First-principles data

- Al2BaTe4 in P4/nbm: r²SCAN+rVV10 conventional cell volume 490.6 Å³, number of formula units Z 2
- SnTiZn2O6 in R3: rigid-ion Morse (force field) conventional cell volume (hexagonal axes) 316.8 Å³, number of atoms in the cell 30, volume per atom 10.56 Å³